Computed values

Crystal & Symmetry & Case & Theory & Remark & Result & measured \\
\hline
Zr$_2$PbC MAX phase & - & - & PET-MAD-S 1.6 (machine-learned potential) & - & cell volume per atom 18.7 Å3/atom & - \\
ordered In$_{0.5}$Ga$_{1.5}$O$_3$ & Cm, #8 & - & r2SCAN & - & average In vibrational frequency ω$_{av}$ 179 cm⁻¹; average Ga vibrational frequency ω$_{av}$ 234 cm⁻¹; average O vibrational frequency ω$_{av}$ 465 cm⁻¹ & - \\
La2MgBi4 & P-4m2 & - & r2SCAN+rVV10 & metallic, and in good metals electrons carry most of the heat & bulk-to-shear modulus ratio 1.96; longitudinal sound velocity v$_L$ 3.12 km/s; transverse speed of sound 1.72 km/s; Debye velocity 1.92 km/s; Debye temperature 179 K; amorphous limit of the lattice thermal conductivity 0.36 W m-1 K-1 & - \\
C$_{14}$H$_{20}$N$_6$O$_8$S$_2$Zn & P$\bar{1}$, #2 & - & r2SCAN+rVV10 & - & elastic stiffness C11 25.7 GPa; elastic stiffness C12 9.7 GPa; elastic stiffness C13 11.6 GPa; elastic stiffness C22 45.7 GPa; elastic stiffness C23 28.4 GPa; elastic stiffness C33 50.2 GPa & - \\
K$_2$LiAsF$_6$ & Fm$\bar{3}$m, #225 & - & r2SCAN shifted to the HSE06 gap & - & zero-frequency electronic refractive index 1.59; high-frequency dielectric constant ε$_∞$ 2.54; RI at 589 nm 1.61; Abbe number 40; direct optical absorption onset E$_{onset}$ at 1 μm⁻¹ 6.30 eV; computed absorption onset relative to the band gap 0.33 eV & - \\
4H SiC(10$\bar{1}$0) on top of rhombohedral RbHoO$_2$(0001) & - & - & r2SCAN+rVV10 with HSE06 band edges & 4f levels left out & valence-band edge of SiC above that of RbHoO$_2$ -0.92 eV; conduction-band edge of SiC above that of RbHoO$_2$ -2.84 eV & - \\
Ca2BN2 & I4/mmm & - & r2SCAN & - & electric field gradient (EFG) V$_{zz}$ at calcium nuclei 5.62 ×10²¹ V/m²; (V$_{xx}$ − V$_{yy}$)/V$_{zz}$ at the Ca site 0.00; absolute value of the nuclear quadrupole coupling constant of calcium 5.55 MHz; position of the highest-frequency peak in the calcium NQR spectrum 1.19 MHz; electric field gradient (EFG) V$_{zz}$ at boron nuclei -3.71 ×10²¹ V/m²; (V$_{xx}$ − V$_{yy}$)/V$_{zz}$ at the B site 0.00 & - \\
Cu4CdZnSn2S8 & P-42m & In on Cd's site, in the growth that favours it most & r2SCAN with HSE06 band edges & - & formation energy E$_f$ of the defect with charge +1 for a Fermi level at the top of the valence band -0.45 eV; formation energy E$_f$ of the defect with charge 0 for a Fermi level at the top of the valence band 0.68 eV; formation energy E$_f$ of the defect with charge -1 for a Fermi level at the top of the valence band 2.39 eV & - \\
Ba$_2$GeO$_4$ (barium orthogermanate) & P2$_1$/c, #14 & - & r2SCAN & - & shear elastic modulus 33.6 GPa; Young's modulus 86.8 GPa; Poisson's coefficient ν 0.29; calculated density 5.72 g/cm³; bulk modulus 68.1 GPa; A$_U$ 0.42 & Ba2GeO4 (orthorhombic, Pnma): density 5.71 g/cm³ \\
LaCaNiCu & Amm2, #38 & - & LDA & - & computed band gap E$_g$ 0.00 eV & - \\
ScMnCo$_4$Al$_2$(110) surface & I4$_1$/amd, #141 & - & r2SCAN & - & γ$_{surf}$ 2.17 J m-2 & - \\
beta-strontium cyanamide & - & La substituting for Sr (LaSr), at the defect's most favorable μ limit & r2SCAN with HSE06 band edges & further charges may be stable & formation energy E$_f$ of the defect with charge +1 for a Fermi level at the top of the valence band -2.67 eV; formation energy E$_f$ of the defect with charge -1 for a Fermi level at the top of the valence band 5.21 eV & - \\
ZrNi$_4$Ir & F$\bar{4}$3m, #216 & - & r2SCAN & - & N(E$_F$) 0.69 per eV per atom & - \\
KAg$_2$ & P6$_3$/mmc, #194 & - & r2SCAN & - & heat of formation 0.01 eV/atom & - \\
Fe$_2$P$_2$O$_7$ (ferrous pyrophosphate) & P$\bar{1}$, #2 & - & r2SCAN+U shifted to the HSE06 gap & - & direct optical absorption onset E$_{onset}$ at 1 μm⁻¹ 4.27 eV; computed absorption onset relative to the band gap 0.07 eV; direct optical absorption onset E$_{onset}$ at 10 μm⁻¹ 6.51 eV; α$_{dir}$(589 nm) 0.00 per μm; theoretical maximum power conversion efficiency of a 0.5 μm thick solar cell from direct absorption 0.0 % & - \\
ZrSiO4 & I41/amd & La on Zr's site next to N on O's site & r2SCAN & La_Zr–N_O(+3) may not be converged; the host may rearrange around La_Zr–N_O(+3) & (3+/+) charge transition level above the VBM 0.39 eV & - \\
InSeS & P2$_1$/c, #14 & holes & HSE06 with spin–orbit coupling & - & 600 K Seebeck coefficient when doped to 1e+18 carriers per cubic centimeter 669 μV/K; 600 K Seebeck coefficient when doped to 1e+19 carriers per cubic centimeter 471 μV/K; 600 K Seebeck coefficient when doped to 1e+20 carriers per cubic centimeter 277 μV/K; 600 K Seebeck coefficient when doped to 1e+21 carriers per cubic centimeter 120 μV/K & - \\
Ca2MgWO6 & P21/c & O vacancy, site 4e at 0.26 0.72 0.45, in the growth that favours it most & r2SCAN with HSE06 band edges & further charges may be stable & formation energy for E$_F$ in the middle of the band gap -0.25 eV & - \\
MgAgZn & Immm, #71 & - & r2SCAN & - & electric field gradient (EFG) V$_{zz}$ at magnesium nuclei -0.40 ×10²¹ V/m²; (V$_{xx}$ − V$_{yy}$)/V$_{zz}$ at the Mg site 0.06; absolute value of the nuclear quadrupole coupling constant of magnesium 1.92 MHz; position of the highest-frequency peak in the magnesium NQR spectrum 0.575 MHz; electric field gradient (EFG) V$_{zz}$ at silver nuclei 5.90 ×10²¹ V/m²; (V$_{xx}$ − V$_{yy}$)/V$_{zz}$ at the Ag site 0.34 & - \\
ordered Hg$_{0.25}$Cd$_{0.75}$Se & Pmn2$_1$, #31 & N substituting for Se (NSe), Wyck. 2a, frac. coords. 0 0.83 0.13 & r2SCAN+rVV10 with HSE06 band edges & - & no. of unpaired e⁻ (charge +2) 1; no. of unpaired e⁻ (charge +1) 0.00; no. of unpaired e⁻ (charge -1) 0.00 & - \\
Zn(AsF6)F & Imma & electrons & r2SCAN with spin–orbit coupling & - & 600 K Seebeck coefficient when doped to 1e+18 carriers per cubic centimeter -540 μV/K; 600 K Seebeck coefficient when doped to 1e+19 carriers per cubic centimeter -344 μV/K; 600 K Seebeck coefficient when doped to 1e+20 carriers per cubic centimeter -160 μV/K; 600 K Seebeck coefficient when doped to 1e+21 carriers per cubic centimeter -46 μV/K & - \\
WTe$_2$ (tungsten ditelluride) & P$\bar{6}$m2, #187 & - & r2SCAN+rVV10 & - & bulk modulus B$_0$ 38 GPa & - \\
junction between GaAs and In$_{0.3125}$Al$_{0.5}$Ga$_{0.1875}$P, strained to GaAs (001) & - & - & HSE06 with spin–orbit coupling & - & valence-band edge of GaAs above that of In$_{0.3125}$Al$_{0.5}$Ga$_{0.1875}$P 0.696 eV; computed E$_g$(GaAs) 1.304 eV; computed E$_g$(In$_{0.3125}$Al$_{0.5}$Ga$_{0.1875}$P) 2.069 eV & - \\
LiVMoO6 & Cm & - & HSE06 & - & computed E$_g$^dir 4.21 eV & - \\
Ba$_2$MgIn & Fm$\bar{3}$m, #225 & - & r2SCAN & - & interband contribution to ε$_2$ at 0.5 eV 27; interband contribution to ε$_2$ at 0.75 eV 46; interband contribution to ε$_2$ at 1 eV 18; interband contribution to ε$_2$ at 1.25 eV 15; interband contribution to ε$_2$ at 1.5 eV 16; interband contribution to ε$_2$ at 2 eV 18 & - \\
PdSe$_6$I$_2$ & P$\bar{1}$, #2 & sheet, 3 layers thick & PET-OMat-S+D3(BJ) (machine-learned potential) & - & energy of cleavage 0.47 J m-2 & - \\
Ag$_2$VO(P$_2$O$_7$) & P2$_1$/c, #14 & - & HSE06 & - & computed E$_g$^dir 3.68 eV & - \\
LaMnSi(001) surface & P4/nmm, #129 & - & RPBE & on (001), next to La and Si & DFT-RPBE N$_2$ dissociation barrier starting from the gas-phase molecule 0.92 eV; dissociation barrier of adsorbed N$_2$ (RPBE) 1.22 eV; RPBE transition-state energy for N$_2$ dissociation 0.92 eV & - \\
Sr$_2$IrCuN$_2$ & Pmmm, #47 & at the lattice parameters of Ca$_2$IrCuN$_2$ & HSE06 & - & frequency of the lowest Γ-point optical mode (negative values denote imaginary frequencies) 83.10 cm⁻¹ & - \\
Y$_2$Ru$_2$Si$_2$B & C2/m, #12 & - & r2SCAN & - & electric field gradient (EFG) V$_{zz}$ at silicon nuclei 3.65 ×10²¹ V/m²; (V$_{xx}$ − V$_{yy}$)/V$_{zz}$ at the Si site 1; electric field gradient (EFG) V$_{zz}$ at boron nuclei -1.83 ×10²¹ V/m²; (V$_{xx}$ − V$_{yy}$)/V$_{zz}$ at the B site 0.44; absolute value of the nuclear quadrupole coupling constant of boron 1.80 MHz; position of the highest-frequency peak in the boron NQR spectrum 0.928 MHz & - \\
CuZnHgBSe$_4$ & I$\bar{4}$, #82 & - & PBEsol & - & computed band gap E$_g$ 0.27 eV & - \\
C$_8$H$_{32}$B$_6$CrO$_2$ & P2$_1$/c, #14 & under 4.5 GPa & TASK & not the ground state; doubtful: the run may have ended in a false, metastable or unconverged electronic or spin state & effective mass of electrons 5.95 m0 & - \\